Calculated properties

Calculations on InZr4Si [P4/mcc] with DFT-r2SCAN yield a V/N of 21.2 Å3/atom.